Computed values

[r2SCAN meta-GGA] RbZr2N3 (P-3m1): unit cell volume = 89.04 Å³, number of formula units Z = 1